Calculated properties

Sc4CNS2 (P-3m1) by r²SCAN -> ΔE_f -1.8 eV atom⁻¹
ordered Sn0.4Ge0.6Se0.8Te0.2 (No. 8) by r2SCAN+SOC (remark: doubtful: it includes the strain energy of another functional's geometry) -> ΔE_f -0.2 eV atom⁻¹
Pt3Co3Ti2 (No. 166) by optB88-vdW -> ΔE_f -0.6 eV atom⁻¹
Sc4Y4As4BiSb3 (No. 160) by r²SCAN -> ΔE_f -1.4 eV atom⁻¹
AuCuBr6 (R-3) by HSE06 -> ΔE_f -0.1 eV atom⁻¹
NbRhF8 (No. 2) by r2SCAN+rVV10 -> ΔE_f -2.7 eV atom⁻¹
In4Au2Sr (No. 65) by r²SCAN -> ΔE_f -0.4 eV atom⁻¹
scheelite WSrO4 by r2SCAN+D3 -> ΔE_f -2.9 eV atom⁻¹; vs observed: formation enthalpy = -2.8324 eV/atom (tetragonal, 298 K)
Pd4VNb (No. 12) by r²SCAN -> ΔE_f -0.4 eV atom⁻¹
Al2Ir2NiCrV2 (No. 115) by r²SCAN -> ΔE_f -0.6 eV atom⁻¹
Mg2BaCs3F9 (No. 164) by r²SCAN -> ΔE_f -3.5 eV atom⁻¹
La4P3Se (No. 65) by r2SCAN+rVV10 -> ΔE_f -2.0 eV atom⁻¹
PuAlSrO6 (No. 163) by r2SCAN+U -> ΔE_f -2.8 eV atom⁻¹
In3O5 (No. 2) by r²SCAN -> ΔE_f -1.7 eV atom⁻¹
C16H12N8S2 (No. 2) by r2SCAN+rVV10 -> ΔE_f 0.1 eV atom⁻¹
TcK2Br4Cl2 (No. 12) by r2SCAN+rVV10 -> ΔE_f -1.4 eV atom⁻¹